Computed values

Ba2ZrHfO6 [P4/mmm] by GGA-PBE => cell volume V 149.6 Å³, number of formula units Z 1, volume per atom 14.96 Å³
SmScNi2Pb [P4_2/mnm] by GGA-PBE => cell volume V 392.0 Å³, number of atoms in the cell 20
V7Cu [Im-3m] by GGA-PBEsol => cell volume V 203.1 Å³, number of formula units Z 2, volume per atom 12.69 Å³
wurtzite GaP [P6_3mc] by r2SCAN+D3(BJ) => unit cell volume 79.91 Å³, number of formula units Z 2
BaFe2O4 [P6_322] by r²SCAN => cell volume V (Z = 2) 224.7 Å³, volume per atom 16.05 Å³
ZnO [R3m] by Tersoff (force field) => unit cell volume (hexagonal axes) 212.3 Å³, number of atoms in the cell 18
CaHfNb2O8 [I-4m2] by r²SCAN => unit cell volume (Z = 2) 328.0 Å³
Na2UPu2Se6 [C2/m] by r2SCAN+rVV10 => unit cell volume 621.5 Å³, number of atoms in the cell 22
ScCrIr6 [P4/mmm] by SevenNet-l3i5 (machine-learned potential) => unit cell volume 116.8 Å³, number of formula units Z 1, volume per atom 14.61 Å³
Rb2Ca2AsSb [P4mm] by LDA => unit cell volume (6 atoms) 212.1 Å³
La5CoS4 [I4/m] by r²SCAN => conventional cell volume 521.2 Å³, number of formula units Z 2
CsAg2Cl3 [Cmcm] by GGA-PBEsol => unit-cell volume 710.1 Å³, number of atoms in the cell 24
Rb3At2IBr3Cl3 [Cm] by GGA-PBEsol => conventional cell volume (24 atoms) 854.6 Å³, volume per atom 35.61 Å³
rock salt YSb by r²SCAN => unit cell volume 239.4 Å³, number of formula units Z 4, volume per atom 29.92 Å³
KNaCa2Re2O10 [P4/nmm] by r²SCAN => cell volume V 554.9 Å³, number of formula units Z 2
Cd2Hg2Zn3Te7 [R3m] by r2SCAN+rVV10 => unit-cell volume (hexagonal axes) 1335 Å³, number of atoms in the cell 42
Ba2In2SnN4 [P2_1/m] by r²SCAN => unit cell volume 1578 Å³, number of formula units Z 8, volume per atom 21.92 Å³
C16 Zr2Ni [I4/mcm] by GGA-PBEsol => unit-cell volume 212.3 Å³, number of atoms in the cell 12, volume per atom 17.70 Å³
MgP4O6Cl10 [P-1] by r2SCAN+rVV10 => volume of the unit cell (42 atoms) 933.2 Å³, volume per atom 22.22 Å³
RbBiIn2I6 [R3] by HSE => unit cell volume (hexagonal axes) 1507 Å³, number of atoms in the cell 30
Mo2WRu3Ni6 [C2/m] by HSE => conventional cell volume 295.0 Å³, number of formula units Z 2
LaSc2Si4 [Immm] by GGA-PBEsol => unit cell volume 267.2 Å³, number of formula units Z 2, volume per atom 19.09 Å³
Cu2ZnSiSe4 [I-42m] by r2SCAN+rVV10 => unit cell volume (16 atoms) 333.4 Å³, volume per atom 20.84 Å³
TiMoSi2 [Pmm2] by LDA => conventional cell volume (4 atoms) 56.22 Å³, volume per atom 14.05 Å³